{"formula": "PbZr2O2", "sg": "I4/mmm", "case": "interstitial N", "xc": "r²SCAN", "volume that one added N atom takes up [Å³]": 10.4, "change of the cell's net moment with one N atom added [μB]": 0.00}